DFT results

* monoclinic Sr2GeAs2 (P21/c): r2SCAN + spin-orbit coupling spin splitting of the valence band 0.00 meV, coefficient α of the SOC-induced valence-band spin splitting 0.00 eV Å, conduction-band spin splitting 0.00 meV, conduction band spin splitting parameter αc 0.00 eV Å
* monoclinic W2Y2Ge2C (C2/m): r2SCAN bare intraband plasma frequency ħω_p 3.02 eV, lowest principal unscreened plasma frequency 2.81 eV, lowest plasmon energy 18.04 eV, fraction of incident sunlight absorbed by an opaque specimen 51 %, luminous transmittance of a 10 nm thick film 27 %, spectral width of the hyperbolic regime 0.00 eV
* B2 TiOs (Pm-3m): PBEsol + spin-orbit coupling phonon energy at 50% accumulation of the 77 K electrical resistivity 20 meV
* cubic Ag2O(110) with an orthorhombic MgSiN2(100) overlayer: r2SCAN+rVV10 with HSE06 band edges valence band discontinuity ΔEv (positive if higher in the film) -0.132 eV, conduction band discontinuity ΔEc (positive if higher in the film) 4.43 eV
* L21 InMnNi2: r2SCAN wavelength at the reflectance minimum 440 nm, reflectivity at the dip wavelength 35 %
* tetragonal Han purple (I41/acd): r2SCAN Ba phonon band center 89 cm⁻¹, Cu phonon band center 223 cm⁻¹, Si phonon band center 588 cm⁻¹, O phonon band center 491 cm⁻¹
* RbAu3Sn4 (P4/mmm): r2SCAN (remark: with spin-orbit coupling) energy relative to the most stable decomposition products 51 meV/atom
* orthorhombic WNbSi (Fmmm): PBEsol+DMFT largest long-lived d-shell local moment in the paramagnetic state 0.131 μ_B, largest instantaneous d-shell moment m_inst 1.725 μ_B, m*/m_band 1.050
* B4 zinc oxide, F–H complex (F_O–H_i): HSE06 magnetic moment (q = 0) 0 μ_B
* monoclinic CrAuTe4(100) surface (P2/m), Te-terminated, with Te and AuCr beneath: r2SCAN+rVV10 mean in-plane tensile surface stress 1.0 N/m
* monoclinic SrMnTiP3O12 (Cc): HSE06 theoretical smallest direct band-gap energy Eg,dir 2.77 eV
* orthorhombic Sr3Li4As4 (Immm): HSE06 theoretical band gap 0.29 eV